r2SCAN gives BaGaMg$_{2}$Si (I4mm, tetragonal) a formation energy per atom of -0.40 eV atom⁻¹.

AM05 gives WAlO4 (Cmmm) (remark: doubtful) an electronic density of states near the Fermi level (within about 0.4 eV) of 0.184 states/eV per atom.

SevenNet-l3i5 (machine-learned potential) gives CuInSc (P6$_{3}$/mmc, hexagonal) a polycrystalline shear modulus in the Voigt-Reuss-Hill approximation of 26.28 GPa, a VRH-averaged elastic modulus E of 71.23 GPa, a Poisson's ratio (Hill) of 0.355, a longitudinal acoustic velocity (polycrystalline average) of 4.220 km/s, a transverse acoustic velocity v$_{T}$ in polycrystalline form of 1.999 km/s and a Debye temperature from elastic constants of 251.8 K.

HSE06 gives spinel manganese gallate a phonon mean free path at 50% cumulative lattice thermal conductivity at 300 K (BTE, HSE06) of 113.5 nm and a four-phonon scattering fraction for heat-carrying phonons at 300 K (BTE, HSE06) of 3.5 %.

r2SCAN+SOC predicts that hole carriers in Ba$_{3}$Si$_{4}$ (P4$_{2}$/mnm, tetragonal) (remark: The undoped crystal's own electrons and holes change the coefficient by 10 μV/K or more up to 10¹⁹ per cm³ at 300 K, up to 10²⁰ at 600 K and up to 10²¹ at 900 K, and the second set's often at heavier doping and lower temperature too. Those values, of which some even have their sign reversed, hang on the gap, and on giving electrons and holes the same relaxation time. r2SCAN usually makes a gap too narrow. HSE06 gives these bands a gap of 0.33 eV) has a S (600 K, doping 1e+18 cm⁻³) of -92 μV K⁻¹, a S (600 K, doping 1e+19 cm⁻³) of -77 μV K⁻¹, a S (600 K, doping 1e+20 cm⁻³) of 85 μV K⁻¹ and a S (600 K, doping 1e+21 cm⁻³) of 115 μV K⁻¹.

r2SCAN predicts that a chemically disordered alloy of YMg$_{0.233}$Zn$_{0.767}$ (Pm$\bar{3}$m, cubic) has a mixing enthalpy of 11.0 meV/atom, an alloy interaction parameter of 0.123 eV per shared site, a density ρ of 5.07 g/cm³ and a (V − V$_{Vegard}$)/V$_{Vegard}$ of -0.5 %.

r2SCAN gives CoNb$_{6}$ (I4/mmm, tetragonal) a cell volume per atom of 16.8 A^3/atom.

r2SCAN+U predicts that VO$_{2}$ (vanadium dioxide) (Pmn2$_{1}$, orthorhombic) has a calculated smallest valence-to-conduction band separation at the same k-point of 0.93 eV.